Formula  Symmetry  System  Functional  top-to-bottom frequency ratio of the lowest-lying gap in the PBEsol phonon spectrum (1 when there is no gap)  Harmonic ZPVE at the GGA-PBEsol level [meV/atom]  S_vib (298 K, PBEsol) [J/(mol K)]  Average F vibrational frequency (PBEsol) [cm^-1]  Fluorine mean force constant ⟨F⟩ calculated with PBEsol [N/m]  PBEsol rms displacement of F along one axis at 0 K [angstrom]
perovskite KZnF3  Pm-3m  element: F  PBEsol, harmonic  1.07  37.9  152.0  235.2  80  0.0724